Calculated properties

Cd3SO6 in P2_1/m, no. 11
functional: LDA
volume of the unit cell: 251.0 Å³
number of formula units Z: 2

MgHoSn in I4/mmm
functional: PET-OMat-S (machine-learned potential)
unit cell volume (Z = 4): 305.3 Å³

zinc-blende ZnO
functional: LDA
cell volume V (8 atoms): 90.88 Å³
volume per atom: 11.36 Å³

NiCaBN in P4/nmm, no. 129
functional: r²SCAN
unit cell volume: 93.20 Å³
number of atoms in the cell: 8
volume per atom: 11.65 Å³

Au2CaO4 in I4_1/a, no. 88
functional: B3LYP
cell volume V (Z = 4): 379.1 Å³

Ga3AgIr4 in P4/mmm, no. 123
functional: r²SCAN
cell volume V: 114.8 Å³
number of formula units Z: 1

monoclinic NbFeO4 in P2/c, no. 13
functional: r²SCAN
unit-cell volume (Z = 2): 130.8 Å³
volume per atom: 10.90 Å³

PaGe in Pnma
functional: r²SCAN
cell volume V (8 atoms): 183.0 Å³
volume per atom: 22.87 Å³

HfTe4 in P2_1/m, no. 11
functional: vdW-DF3-opt2
volume of the conventional unit cell: 324.2 Å³
number of atoms in the cell: 10
volume per atom: 32.42 Å³

Td-WSe2
functional: rVV10
unit cell volume: 263.4 Å³
number of formula units Z: 4

Mo6C5 in C2/m
functional: LAK
volume of the conventional unit cell: 257.2 Å³
number of formula units Z: 2

Al3PdSr3Ge2 in P-62m, no. 189
functional: HSE06
volume of the unit cell (9 atoms): 207.2 Å³